ScIn2CrO6 (R3) by HSE06 -> electronic permittivity 4.34, refractive index 2.08, birefringence 0.052, reflectance below the gap 0.124, electronic polarisability 14.6 Å³ per formula unit
Sc10Ge3Te3 (P-62m, #189), Zr(Sc) (next to 3 Ge, 10 Sc and 2 Te), substitution level 1/20 by HSE06 -> substitution energy 0.17 eV